Simulation summary

| formula | symmetry | case | method | remark | result |
|---|---|---|---|---|---|
| HgIn4P4S | R3m | holes | r2SCAN + spin-orbit coupling | The undoped crystal's own electrons and holes change the coefficient by 10 μV/K or more up to 10¹⁸ per cm³ at 900 K, and the second set's often at heavier doping and lower temperature too. Those values hang on the gap, and on giving electrons and holes the same relaxation time. r2SCAN usually makes a gap too narrow. HSE06 gives these bands a gap of 1.16 eV | thermopower S with 1e+18 carriers/cm³ at room temperature 468 μV K⁻¹; thermopower S with 1e+19 carriers/cm³ at room temperature 279 μV K⁻¹; thermopower S with 1e+20 carriers/cm³ at room temperature 123 μV K⁻¹; thermopower S with 1e+21 carriers/cm³ at room temperature 46 μV K⁻¹ |
| UH12C8O6 | P-1, No. 2 | holes | r2SCAN + spin-orbit coupling | - | thermopower S with 1e+18 carriers/cm³ at room temperature 688 μV K⁻¹; thermopower S with 1e+19 carriers/cm³ at room temperature 490 μV K⁻¹; thermopower S with 1e+20 carriers/cm³ at room temperature 295 μV K⁻¹; thermopower S with 1e+21 carriers/cm³ at room temperature 116 μV K⁻¹ |
| CdPtF6 | R-3 | holes | HSE06 + spin-orbit coupling | The holes are so heavy that they may hop rather than move in bands, which the calculation assumes | thermopower S with 1e+18 carriers/cm³ at room temperature 822 μV K⁻¹; thermopower S with 1e+19 carriers/cm³ at room temperature 624 μV K⁻¹; thermopower S with 1e+20 carriers/cm³ at room temperature 426 μV K⁻¹; thermopower S with 1e+21 carriers/cm³ at room temperature 229 μV K⁻¹ |
| YCu4In | F-43m, No. 216 | holes | HSE06 + spin-orbit coupling | - | thermopower S with 1e+18 carriers/cm³ at room temperature 9 μV K⁻¹; thermopower S with 1e+19 carriers/cm³ at room temperature 19 μV K⁻¹; thermopower S with 1e+20 carriers/cm³ at room temperature 82 μV K⁻¹; thermopower S with 1e+21 carriers/cm³ at room temperature 76 μV K⁻¹ |
| diindium pentatelluride(I) | - | holes | HSE06 + spin-orbit coupling | - | thermopower S with 1e+18 carriers/cm³ at room temperature 544 μV K⁻¹; thermopower S with 1e+19 carriers/cm³ at room temperature 348 μV K⁻¹; thermopower S with 1e+20 carriers/cm³ at room temperature 169 μV K⁻¹; thermopower S with 1e+21 carriers/cm³ at room temperature 41 μV K⁻¹ |
| MgSn(PO4)2 | C2/m, No. 12 | holes | HSE06 + spin-orbit coupling | - | thermopower S with 1e+18 carriers/cm³ at room temperature 683 μV K⁻¹; thermopower S with 1e+19 carriers/cm³ at room temperature 485 μV K⁻¹; thermopower S with 1e+20 carriers/cm³ at room temperature 291 μV K⁻¹; thermopower S with 1e+21 carriers/cm³ at room temperature 116 μV K⁻¹ |
| BaLa2O4 | Fd-3m, No. 227 | holes | HSE06 + spin-orbit coupling | - | thermopower S with 1e+18 carriers/cm³ at room temperature 680 μV K⁻¹; thermopower S with 1e+19 carriers/cm³ at room temperature 483 μV K⁻¹; thermopower S with 1e+20 carriers/cm³ at room temperature 296 μV K⁻¹; thermopower S with 1e+21 carriers/cm³ at room temperature 142 μV K⁻¹ |
| CdZnTe2 | R3m, No. 160 | holes | r2SCAN + spin-orbit coupling | - | thermopower S with 1e+18 carriers/cm³ at room temperature 384 μV K⁻¹; thermopower S with 1e+19 carriers/cm³ at room temperature 207 μV K⁻¹; thermopower S with 1e+20 carriers/cm³ at room temperature 102 μV K⁻¹; thermopower S with 1e+21 carriers/cm³ at room temperature 29 μV K⁻¹ |
| LiBaB3S6 | Cc | holes | HSE06 + spin-orbit coupling | - | thermopower S with 1e+18 carriers/cm³ at room temperature 655 μV K⁻¹; thermopower S with 1e+19 carriers/cm³ at room temperature 457 μV K⁻¹; thermopower S with 1e+20 carriers/cm³ at room temperature 262 μV K⁻¹; thermopower S with 1e+21 carriers/cm³ at room temperature 85 μV K⁻¹ |
| KCa4(BO3)3 | Ama2, No. 40 | holes | HSE06 + spin-orbit coupling | The holes are so heavy that they may hop rather than move in bands, which the calculation assumes | thermopower S with 1e+18 carriers/cm³ at room temperature 687 μV K⁻¹; thermopower S with 1e+19 carriers/cm³ at room temperature 489 μV K⁻¹; thermopower S with 1e+20 carriers/cm³ at room temperature 292 μV K⁻¹; thermopower S with 1e+21 carriers/cm³ at room temperature 102 μV K⁻¹ |
| HgCdSe2 | P3m1, No. 156 | holes | r2SCAN + spin-orbit coupling | The undoped crystal's own electrons and holes change the coefficient by 10 μV/K or more up to 10¹⁹ per cm³ at 300 K, up to 10¹⁹ at 600 K and up to 10²⁰ at 900 K, and the second set's often at heavier doping and lower temperature too. Those values, of which some even have their sign reversed, hang on the gap, and on giving electrons and holes the same relaxation time. r2SCAN usually makes a gap too narrow. HSE06 gives these bands a gap of 0.47 eV | thermopower S with 1e+18 carriers/cm³ at room temperature -25 μV K⁻¹; thermopower S with 1e+19 carriers/cm³ at room temperature 260 μV K⁻¹; thermopower S with 1e+20 carriers/cm³ at room temperature 133 μV K⁻¹; thermopower S with 1e+21 carriers/cm³ at room temperature 46 μV K⁻¹ |
| MgPt(BO3)2 | R-3, No. 148 | holes | r2SCAN + spin-orbit coupling | - | thermopower S with 1e+18 carriers/cm³ at room temperature 754 μV K⁻¹; thermopower S with 1e+19 carriers/cm³ at room temperature 556 μV K⁻¹; thermopower S with 1e+20 carriers/cm³ at room temperature 358 μV K⁻¹; thermopower S with 1e+21 carriers/cm³ at room temperature 167 μV K⁻¹ |
| VSbO5 | C2/c | holes | r2SCAN + spin-orbit coupling | - | thermopower S with 1e+18 carriers/cm³ at room temperature 711 μV K⁻¹; thermopower S with 1e+19 carriers/cm³ at room temperature 513 μV K⁻¹; thermopower S with 1e+20 carriers/cm³ at room temperature 319 μV K⁻¹; thermopower S with 1e+21 carriers/cm³ at room temperature 148 μV K⁻¹ |
| marcasite-type osmium ditelluride | - | electrons | HSE06 + spin-orbit coupling | - | thermopower S with 1e+18 carriers/cm³ at room temperature -440 μV K⁻¹; thermopower S with 1e+19 carriers/cm³ at room temperature -248 μV K⁻¹; thermopower S with 1e+20 carriers/cm³ at room temperature -93 μV K⁻¹; thermopower S with 1e+21 carriers/cm³ at room temperature -38 μV K⁻¹ |
| CaS3O10 | P21/c, No. 14 | holes | HSE06 + spin-orbit coupling | The holes are so heavy that they may hop rather than move in bands, which the calculation assumes | thermopower S with 1e+18 carriers/cm³ at room temperature 712 μV K⁻¹; thermopower S with 1e+19 carriers/cm³ at room temperature 513 μV K⁻¹; thermopower S with 1e+20 carriers/cm³ at room temperature 314 μV K⁻¹; thermopower S with 1e+21 carriers/cm³ at room temperature 114 μV K⁻¹ |
| CZTS | P-42c, No. 112 | electrons | HSE06 + spin-orbit coupling | - | thermopower S with 1e+18 carriers/cm³ at room temperature -276 μV K⁻¹; thermopower S with 1e+19 carriers/cm³ at room temperature -110 μV K⁻¹; thermopower S with 1e+20 carriers/cm³ at room temperature -33 μV K⁻¹ |
| Na2NiO2 | Cmc21, No. 36 | electrons | r2SCAN+U + spin-orbit coupling | - | thermopower S with 1e+18 carriers/cm³ at room temperature -780 μV K⁻¹; thermopower S with 1e+19 carriers/cm³ at room temperature -582 μV K⁻¹; thermopower S with 1e+20 carriers/cm³ at room temperature -384 μV K⁻¹; thermopower S with 1e+21 carriers/cm³ at room temperature -188 μV K⁻¹ |
| copper(I) chloride-IV | - | electrons | r2SCAN + spin-orbit coupling | The undoped crystal's own electrons and holes change the coefficient by 10 μV/K or more up to 10¹⁸ per cm³ at 900 K, and the second set's often at heavier doping and lower temperature too. Those values hang on the gap, and on giving electrons and holes the same relaxation time. r2SCAN usually makes a gap too narrow. HSE06 gives these bands a gap of 2.13 eV | thermopower S with 1e+18 carriers/cm³ at room temperature -329 μV K⁻¹; thermopower S with 1e+19 carriers/cm³ at room temperature -149 μV K⁻¹; thermopower S with 1e+20 carriers/cm³ at room temperature -42 μV K⁻¹ |
| Yb3PbO | Pm-3m, No. 221 | electrons | r2SCAN + spin-orbit coupling | The undoped crystal's own electrons and holes change the coefficient by 10 μV/K or more up to 10²¹ per cm³ at 300 K, up to 10²¹ at 600 K and up to 10²¹ at 900 K, and the second set's often at heavier doping and lower temperature too. Those values hang on the overlap, and on giving electrons and holes the same relaxation time. r2SCAN can close a real gap | thermopower S with 1e+18 carriers/cm³ at room temperature -65 μV K⁻¹; thermopower S with 1e+19 carriers/cm³ at room temperature -65 μV K⁻¹; thermopower S with 1e+20 carriers/cm³ at room temperature -64 μV K⁻¹; thermopower S with 1e+21 carriers/cm³ at room temperature -52 μV K⁻¹ |
| ST12 germanium | - | holes | HSE06 + spin-orbit coupling | - | thermopower S with 1e+18 carriers/cm³ at room temperature 540 μV K⁻¹; thermopower S with 1e+19 carriers/cm³ at room temperature 342 μV K⁻¹; thermopower S with 1e+20 carriers/cm³ at room temperature 156 μV K⁻¹; thermopower S with 1e+21 carriers/cm³ at room temperature 48 μV K⁻¹ |
| SrZn(CO3)2 | R-3 | holes | HSE06 + spin-orbit coupling | - | thermopower S with 1e+18 carriers/cm³ at room temperature 748 μV K⁻¹; thermopower S with 1e+19 carriers/cm³ at room temperature 550 μV K⁻¹; thermopower S with 1e+20 carriers/cm³ at room temperature 353 μV K⁻¹; thermopower S with 1e+21 carriers/cm³ at room temperature 166 μV K⁻¹ |
| Ca2BiSbO6 | R3, No. 146 | holes | r2SCAN + spin-orbit coupling | - | thermopower S with 1e+18 carriers/cm³ at room temperature 716 μV K⁻¹; thermopower S with 1e+19 carriers/cm³ at room temperature 518 μV K⁻¹; thermopower S with 1e+20 carriers/cm³ at room temperature 320 μV K⁻¹; thermopower S with 1e+21 carriers/cm³ at room temperature 130 μV K⁻¹ |
| La2ZnO4 | Pnma | holes | HSE06 + spin-orbit coupling | - | thermopower S with 1e+18 carriers/cm³ at room temperature 680 μV K⁻¹; thermopower S with 1e+19 carriers/cm³ at room temperature 482 μV K⁻¹; thermopower S with 1e+20 carriers/cm³ at room temperature 288 μV K⁻¹; thermopower S with 1e+21 carriers/cm³ at room temperature 120 μV K⁻¹ |
| Ba2SnTe3 | C2/c | electrons | r2SCAN + spin-orbit coupling | - | thermopower S with 1e+18 carriers/cm³ at room temperature -536 μV K⁻¹; thermopower S with 1e+19 carriers/cm³ at room temperature -339 μV K⁻¹; thermopower S with 1e+20 carriers/cm³ at room temperature -154 μV K⁻¹; thermopower S with 1e+21 carriers/cm³ at room temperature -47 μV K⁻¹ |
| Zr2FePdBi2 | I-42d, No. 122 | holes | r2SCAN + spin-orbit coupling | The undoped crystal's own electrons and holes change the coefficient by 10 μV/K or more up to 10¹⁸ per cm³ at 600 K and up to 10¹⁹ at 900 K, and the second set's often at heavier doping and lower temperature too. Those values, of which some even have their sign reversed, hang on the gap, and on giving electrons and holes the same relaxation time. HSE06 gives these bands a gap of 1.00 eV | thermopower S with 1e+18 carriers/cm³ at room temperature 694 μV K⁻¹; thermopower S with 1e+19 carriers/cm³ at room temperature 496 μV K⁻¹; thermopower S with 1e+20 carriers/cm³ at room temperature 301 μV K⁻¹; thermopower S with 1e+21 carriers/cm³ at room temperature 128 μV K⁻¹ |
| hafnium tungstate | P-3m1, No. 164 | holes | r2SCAN + spin-orbit coupling | - | thermopower S with 1e+18 carriers/cm³ at room temperature 780 μV K⁻¹; thermopower S with 1e+19 carriers/cm³ at room temperature 582 μV K⁻¹; thermopower S with 1e+20 carriers/cm³ at room temperature 384 μV K⁻¹; thermopower S with 1e+21 carriers/cm³ at room temperature 191 μV K⁻¹ |
| Li2(BF4)F | I41/amd, No. 141 | holes | HSE06 + spin-orbit coupling | The holes are so heavy that they may hop rather than move in bands, which the calculation assumes | thermopower S with 1e+18 carriers/cm³ at room temperature 873 μV K⁻¹; thermopower S with 1e+19 carriers/cm³ at room temperature 675 μV K⁻¹; thermopower S with 1e+20 carriers/cm³ at room temperature 476 μV K⁻¹; thermopower S with 1e+21 carriers/cm³ at room temperature 277 μV K⁻¹ |
| CdAl4Sb4S | R3m, No. 160 | electrons | r2SCAN + spin-orbit coupling | The undoped crystal's own electrons and holes change the coefficient by 10 μV/K or more up to 10¹⁸ per cm³ at 900 K, and the second set's often at heavier doping and lower temperature too. Those values hang on the gap, and on giving electrons and holes the same relaxation time. r2SCAN usually makes a gap too narrow. HSE06 gives these bands a gap of 1.14 eV | thermopower S with 1e+18 carriers/cm³ at room temperature -285 μV K⁻¹; thermopower S with 1e+19 carriers/cm³ at room temperature -116 μV K⁻¹; thermopower S with 1e+20 carriers/cm³ at room temperature -33 μV K⁻¹ |
| SrLaAuS3 | Cmcm, No. 63 | holes | r2SCAN + spin-orbit coupling | - | thermopower S with 1e+18 carriers/cm³ at room temperature 544 μV K⁻¹; thermopower S with 1e+19 carriers/cm³ at room temperature 349 μV K⁻¹; thermopower S with 1e+20 carriers/cm³ at room temperature 179 μV K⁻¹; thermopower S with 1e+21 carriers/cm³ at room temperature 77 μV K⁻¹ |
| SnB4O7 | Pmn21 | holes | HSE06 + spin-orbit coupling | - | thermopower S with 1e+18 carriers/cm³ at room temperature 555 μV K⁻¹; thermopower S with 1e+19 carriers/cm³ at room temperature 358 μV K⁻¹; thermopower S with 1e+20 carriers/cm³ at room temperature 177 μV K⁻¹; thermopower S with 1e+21 carriers/cm³ at room temperature 61 μV K⁻¹ |
| strontium thiogallate | Cccm, No. 66 | electrons | r2SCAN + spin-orbit coupling | - | thermopower S with 1e+18 carriers/cm³ at room temperature -400 μV K⁻¹; thermopower S with 1e+19 carriers/cm³ at room temperature -211 μV K⁻¹; thermopower S with 1e+20 carriers/cm³ at room temperature -77 μV K⁻¹; thermopower S with 1e+21 carriers/cm³ at room temperature -27 μV K⁻¹ |
| zirconium tritelluride | P21/m, No. 11 | electrons | HSE06 + spin-orbit coupling | - | thermopower S with 1e+18 carriers/cm³ at room temperature -22 μV K⁻¹; thermopower S with 1e+19 carriers/cm³ at room temperature -22 μV K⁻¹; thermopower S with 1e+20 carriers/cm³ at room temperature -20 μV K⁻¹; thermopower S with 1e+21 carriers/cm³ at room temperature -10 μV K⁻¹ |